C2/m NbTe2(20-1) on Fm-3m AgBr(110), fit 2; r²SCAN+rVV10; closest atomic contact across the interface 2.80 Å; interfacial dipole -0.867 eV
NpNbO4 [C2/c]; r2SCAN; effective mass of electrons at an angle of 18° to the crystallographic c axis 1.3 m_e; effective mass of electrons at an angle of 18° to the normal of the (100) plane 4.2 m_e; electron effective mass along [010] 7.2 m_e
Cs2PbPdF6 [Fm-3m]; r²SCAN shifted to the HSE06 gap; RI (long-wavelength limit) 1.75; high-frequency dielectric constant ε∞ 3.06; index of refraction at 589 nm 1.82; constringence 12; energy at which direct absorption first reaches 1 per micrometre 3.27 eV; theoretical E_onset − Eg 0.03 eV
Ba3FeN3 [P63/m]; r2SCAN; maximum spin moment within an atomic sphere 1.56 Bohr magnetons
Ti₂CoCu [P4/mmm, #123]; r2SCAN; imaginary part of the interband dielectric function at 0.5 eV 63; imaginary part of the interband dielectric function at 0.75 eV 50; imaginary part of the interband dielectric function at 1 eV 26; imaginary part of the interband dielectric function at 1.25 eV 16; imaginary part of the interband dielectric function at 1.5 eV 14; imaginary part of the interband dielectric function at 2 eV 13
La₇Ga₃N₂ [Cmmm, #65]; r2SCAN; average La Bader charge 1.22 e; average Ga Bader charge -1.63 e; average N Bader charge -1.84 e
Sr3Fe2NbO9 [P-3m1]; r²SCAN+U; volume magnetization μ0M 0.57 T; Fermi-level spin polarization 100 %
Ca₂NiPd [Fm3̄m, #225]; PBEsol; lowest zone-centre optic mode frequency (negative when imaginary) 80.65 cm⁻¹
Bi₂In₄S₉ [P3̄c1, #165], In vacancy (V(In)), defect at 4d (1/3, 2/3, 0.32), optimal synthesis conditions for its formation; r²SCAN with HSE06 band edges; defect formation enthalpy with the Fermi energy at midgap 0.91 eV
Ag5Se3 [P-1]; r²SCAN+rVV10; theoretical Eg 0.00 eV
CaScO(BO₃) [Pnma, #62]; r2SCAN; vib. free energy (50 K) 87 meV/atom; vib. free energy (100 K) 86 meV/atom; vib. free energy (200 K) 79 meV/atom; vib. free energy (298 K) 66 meV/atom; vib. free energy (600 K) -7 meV/atom; vib. free energy (1000 K) -157 meV/atom
NiCoGaO₄ [P4₁22, #91], absolute temperature 600 K; r²SCAN+U; wavenumber below which modes carry 50% of the heat in a polycrystal with 100 nm grains 105 cm⁻¹; wavenumber below which modes carry 90% of the heat in a polycrystal with 100 nm grains 212 cm⁻¹
GeGaSbSe [P3m1, #156], nanosheet, 1L; PET-OMAD-S+D3(BJ) (machine-learned potential); cleavage energy 0.55 J/m²
Zr₂SbS [R3m, #160], at the lattice parameters of Ti₂SbS; HSE06; theoretical Eg 0.00 eV
Ca₂ScPt₇P₃ [I4̄m2, #119]; HSEsol; theoretical Eg 0.00 eV
MgFe₂Pd₉ [P4/mmm, #123]; PBEsol; density of states N(E) averaged over approximately EF ± 0.4 eV 0.859 states/eV per atom; DOS spin polarization near EF -25.37 %; maximum atom-resolved spin moment 3.260 Bohr magnetons
CuAu-ordered GaAlAs₂ [P4̄m2, #115]; HSE06; volume 22.9 Å³ per atom
VCo [Pm3̄m, #221]; r2SCAN; absorption cross section per particle volume (C_abs/V) for a small sphere immersed in water, 400 to 700 nm 7.0 μm²/μm³; absorption cross section per particle volume (C_abs/V) for a small sphere immersed in water, 700 to 1350 nm 3.9 μm²/μm³
SrCo2Ge2 [I4/mmm]; r2SCAN; absolute value of the nuclear quadrupole coupling constant of cobalt 21.8 MHz; frequency of the uppermost Co NQR line 4.66 MHz; Vzz at the Ge nucleus 10.9 ×10²¹ V/m²; η of the EFG at Ge 0.09; absolute value of the nuclear quadrupole coupling constant of germanium 51.9 MHz; frequency of the uppermost Ge NQR line 8.64 MHz
Co₂TiGa [Fm3̄m, #225]; r²SCAN+rVV10; spin moment per Co atom 1.15 Bohr magnetons
SrAu₃Sn [I4mm, #107]; r2SCAN; R(450 nm) 55 %; R(550 nm) 70 %; R(633 nm) 67 %; R(650 nm) 67 %
CdIn2S4 [Fd-3m]; r2SCAN; occupation n_4d per Cd atom 10; occupied Cd 4d band center relative to the valence band maximum -7.55 eV; occupation n_5s per In atom 0.9; occupied In 5s band center relative to the valence band maximum -5.62 eV; occupation n_5p per In atom 1.5; occupation n_3p per S atom 4.8
Gd₆BiO₁₂ [R3̄, #148], neutral O vacancy (V(O)) (next to 1 Bi), pure-element reservoirs, 38-atom supercell; SevenNet-l3i5 (machine-learned potential); E_f 1.08 eV
La₆Mg₅Al [Cmmm, #65]; r2SCAN; DOS at the Fermi level 0.98 per eV per atom